DFT results

compound	space group	functional	real part of the dielectric function at 633 nm	optical dielectric constant (imaginary part, 633 nm)
Sr3Ga4Al7	No. 12	r²SCAN	-1.9	30
Sr5PdAu2	No. 140	r²SCAN	-8.3	8.7